With HSE06 + SOC, we obtain for LaAsTe in Pnma an intrinsic c-axis thermopower at 300 K of -475 μV/K, an intrinsic c-axis thermopower at 600 K of -197 μV/K and an intrinsic c-axis thermopower at 900 K of -89 μV/K.
With PET-OMAD-S (machine-learned potential), we obtain for PdGa2 in Fm-3m a mean atomic volume of 17.1 A^3/atom.